compound, symmetry, functional, unit cell volume [Å³], number of formula units Z
Hg4Se3Te, Amm2, r2SCAN meta-GGA, 496.2, 2